Calculated properties

In₂MnZnF₆ (space group No. 225), under biaxial strain of +2% in the (110) plane by OFR2 -> largest spin moment on one atom 4.570 μB
PbZn4Te2Se3 (space group Cm), on the lattice of PbCd4Te2Se3 by rev-vdW-DF2 -> calculated band gap 1.1 eV
HoPd₂Ge (space group No. 62) by DFT (r2SCAN) -> mean Bader charge (Ho) 1.68 e, mean Bader charge (Pd) -0.76 e, mean Bader charge (Ge) -0.15 e
MgO (001) (rock salt type) covered by Ta (110) by r²SCAN+rVV10 with HSE06 band edges -> electron barrier 2.74 eV
CaSnO₃ (space group No. 63), temp. 600 K by DFT (r2SCAN) -> lattice thermal conductivity 6.1 W/(m K), isotopically pure lattice thermal conductivity 6.1 W/(m K), lattice thermal conductivity in 100 nm grains 5.0 W/(m K), lattice thermal diffusivity 1.9 mm²/s, isochoric heat capacity 3.18 MJ/(m³ K), heat capacity weighted anharmonic linewidth percent of frequency 3.3
ZnAl₄As₄S (space group No. 160), under biaxial strain of -3.6% in the (0001) plane by hybrid DFT (HSE06) -> strain normal to the (0001) plane 1.953 %
BaSrIn2 (space group R3m) by MACE-MPA-0 (machine-learned potential) -> shear modulus (Hill average) 9.13 GPa, Young's modulus (Hill average) 22.56 GPa, elastic constant C11 32.49 GPa, elastic constant C12 15.15 GPa, elastic constant C13 10.41 GPa, elastic constant C33 11.97 GPa
Nb₄Ni₂In₅ (space group No. 10) by DFT (r2SCAN) -> mean Bader charge (Nb) 0.76 e, mean Bader charge (Ni) -0.82 e, mean Bader charge (In) -0.28 e
Ba₃Sc₂O₅Se (space group No. 123) by hybrid DFT (HSE06) -> calculated least direct gap 3.58 eV, calculated band gap with spin-orbit coupling 3.28 eV, calculated least direct gap with spin-orbit coupling 3.43 eV
Pb2Cu2Cr2TeS5 (space group Pm) by hybrid DFT (HSE06) -> formation energy -0.6 eV per atom
Ag2CdVTe4 (space group I-42m), -0.5% uniaxial strain along [001] by DFT (PBEsol) -> lowest optical phonon at the zone centre (negative if imaginary) 29.82 cm⁻¹
C₁₀H₁₀CoN₄O₄ (space group No. 14) by r²SCAN+rVV10 -> elastic constant (C44) 20.1 GPa, elastic constant (C55) 21.9 GPa, elastic constant (C66) 13.0 GPa, elastic constant (C15) 16.0 GPa, elastic constant (C25) 0.6 GPa, elastic constant (C35) 24.6 GPa
Ca₃Si₈P₁₄ (space group No. 14), selenium at the phosphorus position (SeP), Wyckoff position 4e (0.41, 0.1, 0.29), at the chemical potential limit most favorable to the defect by r²SCAN with HSE06 band edges -> formation energy with Fermi level at valence band top (charge +1) 0.89 eV, formation energy with Fermi level at valence band top (charge 0) 1.93 eV, formation energy with Fermi level at valence band top (charge -1) 3.07 eV
CrFeRuGe (space group F-43m) by DFT (r2SCAN) -> log moment slope with log volume 3.22, hydrostatic bulk modulus 207 GPa
La₃N₂ (space group No. 166), fixed Y₃N₂ cell by rVV10 -> lowest optical phonon at the zone centre (negative if imaginary) 90.73 cm⁻¹
Y₂ZnIn, thin (110)-oriented layer, ca. 8 Å thick, outermost indium exchanged for gallium by hybrid DFT (HSE06) -> density of states within about 0.2 eV of the Fermi level 0.565 states/eV per atom